rhombohedral Ni6V (R-3m, #166) | r²SCAN | calculated electronic band gap 0.00 eV